trigonal rubidium indium molybdate (P-3) | DFT-r2SCAN | unit cell volume (12 atoms) 223.3 Å³ | volume per atom 18.61 Å³
Zr4TaS10 (C2/m) | r²SCAN+D3(BJ) | unit cell volume 658.3 Å³ | number of atoms in the cell 30 | volume per atom 21.94 Å³
fcc aluminium | DFT-PBEsol | unit cell volume (4 atoms) 64.71 Å³ | volume per atom 16.18 Å³
UFe2Ge2 (I4/mmm) | DFT-r2SCAN | unit cell volume (10 atoms) 169.8 Å³ | volume per atom 16.98 Å³
hexagonal gallium aluminum arsenide Ga$_{2}$AlAs$_{3}$ (P6$_{3}$mc) | DFT-PBE | unit cell volume (12 atoms) 284.0 Å³ | volume per atom 23.67 Å³
monoclinic aluminum gallium phosphide Al$_{2}$GaP$_{3}$ (C2/m) | PET-OMAD-S (machine-learned potential) | unit cell volume (Z = 2) 192.9 Å³
tetragonal intermetallic TiNi$_{4}$Be$_{8}$ (I4/mmm) | DFT-r2SCAN | unit cell volume 242.1 Å³ | number of atoms in the cell 26
cubic intermetallic Ta$_{7}$Ag (Im-3m) | EAM (force field) | unit cell volume (16 atoms) 289.8 Å³ | volume per atom 18.12 Å³
ScLiGe (P63mc) | SevenNet-l3i5 (machine-learned potential) (remark: doubtful) | unit cell volume (Z = 2) 101.9 Å³
rhombohedral C3S (R3m) | rigid-ion Morse (force field) | unit cell volume (hexagonal axes, Z = 9) 1132 Å³
monoclinic calcium titanium oxide Ca$_{2}$Ti$_{3}$O$_{8}$ (C2/m) | PBE0 | unit cell volume 318.5 Å³ | number of atoms in the cell 26 | volume per atom 12.25 Å³
monoclinic Zr$_{3}$Ti$_{3}$V$_{2}$C$_{4}$N$_{4}$ (P2/m) | MACE-MPA-0 (machine-learned potential) | unit cell volume 172.0 Å³ | number of formula units Z 1
trigonal CsAgGeF$_{6}$ (P312) | r²SCAN+rVV10 | unit cell volume 175.1 Å³ | number of formula units Z 1 | volume per atom 19.46 Å³
SrCaCu2Ge2 (P-3m1) | DFT-r2SCAN | unit cell volume 131.6 Å³ | number of formula units Z 1
Pd4InGa5 (Cm) | DFT-PBEsol | unit cell volume 333.0 Å³ | number of atoms in the cell 20
rhombohedral Zr$_{4}$CuC$_{2}$N (R-3m) | DFT-PBEsol | unit cell volume (hexagonal axes) 332.5 Å³ | number of atoms in the cell 24 | volume per atom 13.85 Å³
Al5BN5P (Cm) | PET-MAD-S 1.6 (machine-learned potential) | unit cell volume 260.4 Å³ | number of formula units Z 2
BaPbTi2O6 (I4mm) | DFT-r2SCAN | unit cell volume 260.8 Å³ | number of atoms in the cell 20
orthorhombic NbVW$_{2}$Ge$_{4}$Si$_{4}$ (Pmmm) | DFT-PBE | unit cell volume (Z = 1) 175.6 Å³ | volume per atom 14.64 Å³
monoclinic Na$_{2}$C$_{2}$O$_{5}$ (C2) | DFT-HSE06 | unit cell volume (18 atoms) 219.4 Å³
rhombohedral tristrontium aluminate (R-3m) | DFT-HSE06 | unit cell volume (hexagonal axes, 99 atoms) 1520 Å³
orthorhombic Ag$_{3}$SF$_{2}$ (Immm) | vdW-DF-cx | unit cell volume 189.1 Å³ | number of formula units Z 2
monoclinic HfPo$_{7}$O$_{16}$ (C2/c) | DFT-r2SCAN | unit cell volume 1403 Å³ | number of atoms in the cell 96 | volume per atom 14.61 Å³
cubic Ti$_{3}$GeO (Pm-3m) | DFT-r2SCAN | unit cell volume (Z = 1) 68.60 Å³